Calculated properties

formula & space group & method & remark & result \\
\hline
orthorhombic Ca$_{3}$CdO$_{4}$ & Cmmm & HSE06+D3 & - & unit cell volume (16 atoms) 209.1 Å³; volume per atom 13.07 Å³ \\
hexagonal SrAu$_{3}$Hg$_{2}$ & P6/mmm & DFT (r2SCAN) & - & unit cell volume 137.8 Å³; number of formula units Z 1 \\
monoclinic Y$_{2}$CoPdC & C2/m & PET-OMat-S (machine-learned potential) & - & unit cell volume (Z = 2) 178.1 Å³ \\
Ag4In & I4/m & PET-OMAD-S (machine-learned potential) & - & unit cell volume (10 atoms) 174.9 Å³ \\
orthorhombic Ti$_{5}$Co & Cmmm & DFT (r2SCAN) & - & unit cell volume (12 atoms) 187.7 Å³; volume per atom 15.64 Å³ \\
Al6VCrMn8 & I4/mmm & DFT-PBEsol & doubtful & unit cell volume 384.5 Å³; number of atoms in the cell 32; volume per atom 12.02 Å³ \\
trigonal CrPtF$_{6}$ & P$\bar{3}$1c & DFT (r2SCAN) & - & unit cell volume 193.4 Å³; number of atoms in the cell 16 \\
monoclinic Ca$_{2}$BiAlO$_{6}$ & P2$_{1}$/c & r²SCAN+rVV10 & - & unit cell volume 232.6 Å³; number of formula units Z 2; volume per atom 11.63 Å³ \\
orthorhombic VAu$_{4}$Sb$_{3}$ & Cmmm & r²SCAN+rVV10 & - & unit cell volume 677.4 Å³; number of atoms in the cell 32 \\
BeCd2ZnS4 & R3m & DFT-PBEsol & - & unit cell volume (hexagonal axes) 492.7 Å³; number of formula units Z 3; volume per atom 20.53 Å³ \\
rhombohedral tungsten hexachloride & R$\bar{3}$ & PET-OMATPES (a learned potential that was trained on r²SCAN), at its own relaxed structure and not DFT's & - & unit cell volume (hexagonal axes) 582.5 Å³; number of atoms in the cell 21 \\
orthorhombic InAlPSb & Pmm2 & r²SCAN+D4 & - & unit cell volume 214.9 Å³; number of formula units Z 2 \\